Calculated properties

Ga18In18N36:Ca (thickness 700 nm, background doping 1e17 cm⁻³) by VASP (PBE+U) -> trap energy measured from the top of the valence band 0.5029 eV, open-circuit voltage 1.28 V, log10(J_dark) -20.4 A/cm²